LuOBr [P4/nmm] | r2SCAN+rVV10 | layer strain when freed: -0.2 % | layer spacing in the crystal: 8.30 Å | shortest contact between layers: 3.87 Å